| formula | symmetry | system | functional | result | experiment |
|---|---|---|---|---|---|
| TaNb2Ru | P4/mmm | - | r²SCAN | worst-axis ρ_0λ 12.1 ×10⁻¹⁶ Ω m² | - |
| cubic Fr2TlGaCl6 | Fm-3m | - | r2SCAN+rVV10 | volume per atom 31.1 Å3/atom | - |
| 2H-CuFeO2 | - | start: r²SCAN | G0W0@r2SCAN | fundamental gap from single-shot GW on top of r²SCAN 1.26 eV; smallest direct QP gap between same-spin bands from single-shot GW on r2SCAN 1.36 eV; exchange splitting of the conduction band minimum from G0W0 on top of r2SCAN 0.00 eV; exchange splitting of the valence band maximum from G₀W₀ on top of r²SCAN 0.00 eV | CuFeO2 (delafossite, R-3m): band gap 1.5 eV (indirect, approximate) |
| hexagonal Zr6CuTe2 | P-62m | - | r²SCAN | density of states at the Fermi level with spin-orbit coupling 0.47 per eV per atom | - |